Simulation summary

compound; symmetry; theory; result
BaSrAg2; Amm2; r²SCAN; "V_zz at the Ba nucleus -1.40 ×10²¹ V/m²; (V_xx − V_yy)/V_zz at the Ba site 0.97; magnitude of the Ba quadrupole coupling constant 7.96 MHz; position of the highest-frequency peak in the barium NQR spectrum 4.56 MHz; V_zz at the Sr nucleus 2.08 ×10²¹ V/m²; (V_xx − V_yy)/V_zz at the Sr site 0.01"
Ag3F6In; P2_1/c, no. 14; r²SCAN; "V_zz at the In nucleus 1.81 ×10²¹ V/m²; (V_xx − V_yy)/V_zz at the In site 0.18; magnitude of the In quadrupole coupling constant 33.8 MHz; position of the highest-frequency peak in the indium NQR spectrum 5.62 MHz"
CLu2Te; P6_3/mmc, no. 194; r²SCAN; "V_zz at the Lu nucleus 5.14 ×10²¹ V/m²; (V_xx − V_yy)/V_zz at the Lu site 0.00; magnitude of the Lu quadrupole coupling constant 434 MHz; position of the highest-frequency peak in the lutetium NQR spectrum 92.9 MHz; V_zz at the C nucleus 0.21 ×10²¹ V/m²; (V_xx − V_yy)/V_zz at the C site 0.00"
BaSrCeZrO6; P-1; r²SCAN; "V_zz at the Ba nucleus -4.72 ×10²¹ V/m²; (V_xx − V_yy)/V_zz at the Ba site 0.72; magnitude of the Ba quadrupole coupling constant 27.0 MHz; position of the highest-frequency peak in the barium NQR spectrum 14.6 MHz; V_zz at the Sr nucleus -6.79 ×10²¹ V/m²; (V_xx − V_yy)/V_zz at the Sr site 0.26"
LiMnCrF6; P-31c; r2SCAN+U; "V_zz at the F nucleus -7.35 ×10²¹ V/m²; (V_xx − V_yy)/V_zz at the F site 0.91"
CrVZr; Imma, no. 74; r²SCAN; "V_zz at the Zr nucleus -2.03 ×10²¹ V/m²; (V_xx − V_yy)/V_zz at the Zr site 0.19; magnitude of the Zr quadrupole coupling constant 8.64 MHz; position of the highest-frequency peak in the zirconium NQR spectrum 2.57 MHz; V_zz at the V nucleus 1.37 ×10²¹ V/m²; (V_xx − V_yy)/V_zz at the V site 0.69"
K2Na2CeO4; C2/m; r²SCAN; "V_zz at the K nucleus 3.96 ×10²¹ V/m²; (V_xx − V_yy)/V_zz at the K site 0.62; magnitude of the K quadrupole coupling constant 5.78 MHz; position of the highest-frequency peak in the potassium NQR spectrum 3.07 MHz; V_zz at the Na nucleus -1.66 ×10²¹ V/m²; (V_xx − V_yy)/V_zz at the Na site 0.96"
BaNaSbSe3; P2_1/c, no. 14; r2SCAN+rVV10; "V_zz at the Na nucleus -1.04 ×10²¹ V/m²; (V_xx − V_yy)/V_zz at the Na site 0.76; magnitude of the Na quadrupole coupling constant 2.61 MHz; position of the highest-frequency peak in the sodium NQR spectrum 1.42 MHz; V_zz at the Ba nucleus -2.42 ×10²¹ V/m²; (V_xx − V_yy)/V_zz at the Ba site 0.45"
Ba2MgCl6; P21/c; r2SCAN+rVV10; "V_zz at the Ba nucleus 3.53 ×10²¹ V/m²; (V_xx − V_yy)/V_zz at the Ba site 0.93; magnitude of the Ba quadrupole coupling constant 20.2 MHz; position of the highest-frequency peak in the barium NQR spectrum 11.4 MHz; V_zz at the Mg nucleus 0.70 ×10²¹ V/m²; (V_xx − V_yy)/V_zz at the Mg site 0.77"
GeSe2Sn; P2_1/m, no. 11; r2SCAN+rVV10; "V_zz at the Sn nucleus -12.8 ×10²¹ V/m²; (V_xx − V_yy)/V_zz at the Sn site 0.16; V_zz at the Ge nucleus -6.82 ×10²¹ V/m²; (V_xx − V_yy)/V_zz at the Ge site 0.35; magnitude of the Ge quadrupole coupling constant 32.3 MHz; position of the highest-frequency peak in the germanium NQR spectrum 5.33 MHz"
HfZn3Zr; Cmcm, no. 63; r²SCAN; "V_zz at the Hf nucleus -22.2 ×10²¹ V/m²; (V_xx − V_yy)/V_zz at the Hf site 0.31; magnitude of the Hf quadrupole coupling constant 1808 MHz; position of the highest-frequency peak in the hafnium NQR spectrum 384 MHz; V_zz at the Zr nucleus -11.5 ×10²¹ V/m²; (V_xx − V_yy)/V_zz at the Zr site 0.16"
As2CaMnPd; I-4m2, no. 119; r²SCAN; "V_zz at the Ca nucleus -0.28 ×10²¹ V/m²; (V_xx − V_yy)/V_zz at the Ca site 0.00; magnitude of the Ca quadrupole coupling constant 0.277 MHz; position of the highest-frequency peak in the calcium NQR spectrum 0.059 MHz; V_zz at the Mn nucleus 0.61 ×10²¹ V/m²; (V_xx − V_yy)/V_zz at the Mn site 0.00"
BaBr6LaTl; P-31c, no. 163; r2SCAN+rVV10; "V_zz at the Tl nucleus 4.46 ×10²¹ V/m²; (V_xx − V_yy)/V_zz at the Tl site 0.00; V_zz at the Ba nucleus 4.73 ×10²¹ V/m²; (V_xx − V_yy)/V_zz at the Ba site 0.00; magnitude of the Ba quadrupole coupling constant 27.0 MHz; position of the highest-frequency peak in the barium NQR spectrum 13.5 MHz"
Cs2O8PbZr3; R3m, no. 160; r²SCAN; "V_zz at the Pb nucleus -20.0 ×10²¹ V/m²; (V_xx − V_yy)/V_zz at the Pb site 0.00; V_zz at the Zr nucleus 11.4 ×10²¹ V/m²; (V_xx − V_yy)/V_zz at the Zr site 0.39; magnitude of the Zr quadrupole coupling constant 48.4 MHz; position of the highest-frequency peak in the zirconium NQR spectrum 14.1 MHz"
La2NiGa8; P4/mmm; r²SCAN; "V_zz at the La nucleus 1.75 ×10²¹ V/m²; (V_xx − V_yy)/V_zz at the La site 0.00; magnitude of the La quadrupole coupling constant 8.71 MHz; position of the highest-frequency peak in the lanthanum NQR spectrum 1.87 MHz; V_zz at the Ni nucleus -2.97 ×10²¹ V/m²; (V_xx − V_yy)/V_zz at the Ni site 0.00"
La2Ni3RuSi4; P-4m2, no. 115; r²SCAN; "V_zz at the La nucleus 2.15 ×10²¹ V/m²; (V_xx − V_yy)/V_zz at the La site 0.91; magnitude of the La quadrupole coupling constant 10.7 MHz; position of the highest-frequency peak in the lanthanum NQR spectrum 2.09 MHz; V_zz at the Ru nucleus -0.77 ×10²¹ V/m²; (V_xx − V_yy)/V_zz at the Ru site 0.00"
HfTi3Zn2; P4/mmm, no. 123; r²SCAN; "V_zz at the Hf nucleus -8.63 ×10²¹ V/m²; (V_xx − V_yy)/V_zz at the Hf site 0.00; magnitude of the Hf quadrupole coupling constant 703 MHz; position of the highest-frequency peak in the hafnium NQR spectrum 151 MHz; V_zz at the Zn nucleus -2.28 ×10²¹ V/m²; (V_xx − V_yy)/V_zz at the Zn site 0.00"
Al4AuCa2Zn3; P-4m2, no. 115; r²SCAN; "V_zz at the Ca nucleus 0.86 ×10²¹ V/m²; (V_xx − V_yy)/V_zz at the Ca site 0.08; magnitude of the Ca quadrupole coupling constant 0.850 MHz; position of the highest-frequency peak in the calcium NQR spectrum 0.182 MHz"
SeTa; R-3m, no. 166; r2SCAN+rVV10; "V_zz at the Ta nucleus -23.6 ×10²¹ V/m²; (V_xx − V_yy)/V_zz at the Ta site 0.00; magnitude of the Ta quadrupole coupling constant 1813 MHz; position of the highest-frequency peak in the tantalum NQR spectrum 388 MHz; V_zz at the Se nucleus -4.94 ×10²¹ V/m²; (V_xx − V_yy)/V_zz at the Se site 0.00"
CoNb2Si2; C2/m, no. 12; r²SCAN; "V_zz at the Co nucleus 3.87 ×10²¹ V/m²; (V_xx − V_yy)/V_zz at the Co site 0.37; magnitude of the Co quadrupole coupling constant 39.3 MHz; position of the highest-frequency peak in the cobalt NQR spectrum 8.30 MHz"
Ti4Sn2C; I4/mmm; r²SCAN; "V_zz at the Sn nucleus -2.56 ×10²¹ V/m²; (V_xx − V_yy)/V_zz at the Sn site 0.00; V_zz at the C nucleus 0.71 ×10²¹ V/m²; (V_xx − V_yy)/V_zz at the C site 0.00"
CsInPuSe3; P21/m; r2SCAN+rVV10; "V_zz at the Cs nucleus 6.49 ×10²¹ V/m²; (V_xx − V_yy)/V_zz at the Cs site 0.90; magnitude of the Cs quadrupole coupling constant 0.539 MHz; position of the highest-frequency peak in the cesium NQR spectrum 0.105 MHz; V_zz at the In nucleus -6.86 ×10²¹ V/m²; (V_xx − V_yy)/V_zz at the In site 0.13"
Ru2Ti3Zr; P4/mmm, no. 123; r²SCAN; "V_zz at the Zr nucleus -1.48 ×10²¹ V/m²; (V_xx − V_yy)/V_zz at the Zr site 0.00; magnitude of the Zr quadrupole coupling constant 6.30 MHz; position of the highest-frequency peak in the zirconium NQR spectrum 1.89 MHz"
AuC2SY4; P-6m2, no. 187; r²SCAN; "V_zz at the C nucleus 0.49 ×10²¹ V/m²; (V_xx − V_yy)/V_zz at the C site 0.00; V_zz at the S nucleus 1.71 ×10²¹ V/m²; (V_xx − V_yy)/V_zz at the S site 0.00; magnitude of the S quadrupole coupling constant 2.87 MHz; position of the highest-frequency peak in the sulfur NQR spectrum 1.43 MHz"